According to r2SCAN, CaLu2O4 [Pnma] has an electron effective mass of 0.81 m₀.